Calculated properties

intermetallic TaW3Cu (P4/nmm); revTPSS; cell volume 152.1 Å³; number of atoms in the cell 10; volume per atom 15.21 Å³
InAl3PSb3 (R3m); HSE; cell volume (hexagonal axes, 24 atoms) 680.5 Å³
iridium aluminum sulfide IrAlS (Pmn2_1); PET-OMat-S (machine-learned potential); cell volume (6 atoms) 98.85 Å³; volume per atom 16.48 Å³
tungsten germanide W3Ge2 (C2/m); r²SCAN; cell volume 3019 Å³; number of atoms in the cell 160
La4 N2 Se3 (Pnnm); GGA-PBE; cell volume 473.5 Å³; number of atoms in the cell 18
Ba3Sr (I4/mmm); MACE-MPA-0 (machine-learned potential); cell volume 487.1 Å³; number of formula units Z 2; volume per atom 60.88 Å³
Al4 Cu8 In4 Se1 Te15 (P1); HSEsol; cell volume 887.7 Å³; number of formula units Z 1
lanthanum oxide chloride (LaOCl) (P4/nmm); GGA-PBEsol; cell volume 113.7 Å³; number of atoms in the cell 6
LiAgSn2F10·2H2O (P1); r²SCAN; cell volume 229.2 Å³; number of formula units Z 1
intermetallic Mn2Au3 (I4/mmm); r²SCAN+rVV10; cell volume (Z = 2) 163.7 Å³; volume per atom 16.37 Å³
Cs5Sr2BiSb2 (I4mm); PET-OMAD-S (machine-learned potential); cell volume 946.5 Å³; number of atoms in the cell 20
intermetallic Mo2RuNi (P4/mmm); OFR2; cell volume (4 atoms) 54.33 Å³
BaBi2S4 (P-6); r²SCAN+rVV10; cell volume (63 atoms) 1696 Å³
I2 Mg2 S3 Sb2 Se1 (Cm); GGA-PBEsol; cell volume 497.8 Å³; number of formula units Z 2
Ti3Nb3Ir2 (R32); r²SCAN; cell volume (hexagonal axes) 390.0 Å³; number of formula units Z 3
strontium rhodium hydride Sr2RhH2 (I4/mmm); GGA-PBEsol; cell volume (10 atoms) 198.7 Å³; volume per atom 19.87 Å³
TaTi2B6 (R-3m); GGA-PBE; cell volume (hexagonal axes, Z = 3) 237.4 Å³
Cd1 Se2 Te2 Zn3 (Cmm2); GGA-PBEsol; cell volume 422.3 Å³; number of formula units Z 2
calcium zirconium titanium oxide Ca2ZrTiO6 (Fm-3m); GGA-PBE; cell volume 515.9 Å³; number of formula units Z 4; volume per atom 12.90 Å³
intermetallic MnRhPtAl (F-43m); DFT-LDA; cell volume (16 atoms) 214.8 Å³
Ti3NbP5 (P-62m); r²SCAN+rVV10; cell volume (9 atoms) 141.7 Å³
indium trifluoride (InF3) (Pm-3m); GGA-PBEsol; cell volume (4 atoms) 70.74 Å³; volume per atom 17.69 Å³
dysprosium magnesium germanide Dy2MgGe2 (P4/mbm); r²SCAN; cell volume (10 atoms) 221.4 Å³
B2 rubidium iodide; RPBE; cell volume (Z = 1) 101.4 Å³
strontium hafnium lead oxide Sr2HfPbO6 (Amm2); r²SCAN; cell volume (20 atoms) 290.2 Å³; volume per atom 14.51 Å³
cesium tribromogermanate (CsGeBr3) (Pnma); PET-OMat-S (machine-learned potential); cell volume 728.7 Å³; number of formula units Z 4
intermetallic TaZn2 (Fd-3m); GGA-PBEsol; cell volume 343.7 Å³; number of atoms in the cell 24; volume per atom 14.32 Å³
Ga5 P4 Sb1 (I-4); GFN1-xTB (tight binding); cell volume 470.9 Å³; number of formula units Z 2; volume per atom 23.54 Å³
BaSr3Zn2 (P4mm); BEEF-vdW; cell volume (6 atoms) 238.4 Å³
indium bismuth selenide In2BiSe (C2/m); PET-MAD-S 1.6 (machine-learned potential); cell volume (Z = 2) 223.2 Å³; volume per atom 27.90 Å³
Ag1 Ba1 F1 Po1 (P4/nmm); r²SCAN+rVV10; cell volume 204.9 Å³; number of formula units Z 2
strontium actinium bismuth oxide Sr2AcBiO6 (P2_1/c); r²SCAN; cell volume 328.8 Å³; number of atoms in the cell 20